DFT results

- B11 ZrAg: LAK volume of the conventional unit cell 85.60 Å³, number of formula units Z 2
- CaB2C2 (Pnnm, #58): OFR2 volume of the conventional unit cell 109.6 Å³, number of atoms in the cell 10, volume per atom 10.96 Å³
- Ti6BSi2 (P-62m): r²SCAN volume of the conventional unit cell 131.2 Å³, number of formula units Z 1
- lanthanum zirconium oxide (Fd-3m, #227): PBEsol, at 300 K with vibrations, on the crystal relaxed again in that volume of the conventional unit cell (88 atoms) 1253 Å³
- InGaAlN3 (P6_3mc, #186): r²SCAN volume of the conventional unit cell 148.8 Å³, number of atoms in the cell 12, volume per atom 12.40 Å³
- SrZn2O3 (Immm, #71): MACE-MPA-0 (machine-learned potential) volume of the conventional unit cell 154.3 Å³, number of formula units Z 2
- Pt2SeBr2 (I-4m2, #119): r²SCAN volume of the conventional unit cell 254.1 Å³, number of atoms in the cell 10
- Ba8Ga8O19 (C2/m, #12): HSE06 volume of the conventional unit cell (70 atoms) 1042 Å³
- GaInSb2 (P3m1, #156): PBE volume of the conventional unit cell 133.0 Å³, number of formula units Z 1, volume per atom 33.26 Å³
- In2GaAlAs4 (P3m1, #156): PBEsol volume of the conventional unit cell 203.8 Å³, number of formula units Z 1
- MgZnHf2O6 (R3, #146): r²SCAN volume of the conventional unit cell (hexagonal axes) 345.0 Å³, number of formula units Z 3, volume per atom 11.50 Å³
- Li2GeSi (I-4): r²SCAN volume of the conventional unit cell 521.3 Å³, number of formula units Z 8, volume per atom 16.29 Å³
- Mg2ZnO3 (Immm, #71): HSE06 volume of the conventional unit cell (12 atoms) 113.3 Å³
- Ti2TaWN2 (P4mm, #99): PET-MAD-S 1.6 (machine-learned potential) volume of the conventional unit cell 73.44 Å³, number of formula units Z 1
- Sc2Pt4GaAl (P4/mmm, #123): r²SCAN volume of the conventional unit cell 128.4 Å³, number of formula units Z 1, volume per atom 16.05 Å³
- Ru3Sn7 (Im-3m, #229): r²SCAN volume of the conventional unit cell 829.6 Å³, number of atoms in the cell 40